Task: estimate the r²SCAN result for trigonal NaCuCdS2 (space group P3m1).
Answer: unit cell volume (Z = 1) 100.1 Å³

Q: What does PET-OMAD-S (machine-learned potential) give for hcp rhodium?
A: The cell volume (2 atoms) is 26.95 Å³.